Crystal; Symmetry; System; Functional; Remark; Polaron self-trapping energy [eV]
Zn2GaPN4; I-4; small electron polaron; DFT (r2SCAN); no self-trapped carrier was found; 0.00
FeOCl-type TiNI; -; self-localized hole; r²SCAN+rVV10; no self-trapped carrier was found; 0.00